We ran r2SCAN on tetragonal FeNbRu₂ (P4/mmm) and found that its conventional cell volume (4 atoms) is 58.36 Å³.

We ran PBE on orthorhombic O₄TaTi (Cmmm) and found that its unit cell volume is 137.5 Å³, its number of formula units Z is 2 and its volume per atom is 11.46 Å³.

When tetragonal Nb₄ScTa₃ (P4/mmm) is calculated with HSE06, the unit cell volume (Z = 1) is 148.0 Å³.

We ran BEEF-vdW on monoclinic Cu₂KP₂Rb₃ (Pm) and found that its conventional cell volume (8 atoms) is 242.1 Å³.

When PtAg15 (P-6m2) is calculated with HSE06, the volume of the conventional unit cell (16 atoms) is 280.9 Å³.

When Ac2AlInTe4 (Pm) is calculated with PBEsol, the conventional cell volume is 251.2 Å³ and the number of atoms in the cell is 8.

We ran PET-OMAD-S+D3(BJ) (machine-learned potential) on rhombohedral BaCl₆KRbSr (R3) and found that its volume of the conventional unit cell (hexagonal axes) is 1002 Å³ and its number of atoms in the cell is 30.

When monoclinic Au₂Ba₆HI₃ (C2/m) is calculated with r2SCAN+rVV10, the volume of the conventional unit cell is 930.0 Å³ and the number of atoms in the cell is 24.